DFT results

When monoclinic C14H14O2S [Pc, No. 7] is calculated with r2SCAN+rVV10, the stiffness coefficient c11 is 18.9 GPa, the stiffness coefficient c12 is 8.7 GPa, the stiffness coefficient c13 is 6.2 GPa, the stiffness coefficient c22 is 17.2 GPa, the stiffness coefficient c23 is 6.6 GPa and the stiffness coefficient c33 is 20.4 GPa.